ErSc₃O₆ in #73 | GGA-PBEsol | mass density 5.37 g/cm³
Co₂InSe₂ in #139 | r²SCAN | theoretical E_gap 0.00 eV